Computed values

Task: estimate the DFT-r2SCAN result for Pd3Pt2Au (space group P4/mmm).
Answer: average spin moment m_s per Pt site including the moments it induces 0.50 μ_B